DFT results

- ordered Sr$_{0.5}$Ca$_{0.5}$RhO (P$\bar{4}$m2), 1 + 1 superlattice: PBEsol volume 16.5 Å³ per atom
- UIClF (R3m): r2SCAN+rVV10 formation energy -2.53 eV per atom
- LiMnSBr (Pmn2$_1$), bands: r2scan, kelvin: 600: r2SCAN+DMFT on the frontier bands at 600 K, paramagnetic paramagnet's gap by DMFT on the frontier bands 4.5 eV, paramagnet's lasting local moment along one axis by DMFT on the frontier bands 5 μB
- V$_5$Au$_7$ (C2/m): r2SCAN (remark: doubtful) density of states within about 0.4 eV of the Fermi level 0.723 states/eV per atom, spin polarisation near the Fermi level 8.34 %, largest spin moment on one atom 2.020 μB